Simulation summary

CO$_2$ (space group #225), under 6 GPa by DFT-LDA (remark: doubtful: it includes the strain energy of another functional's geometry) => enthalpy relative to the Cmce phase 3246 meV/atom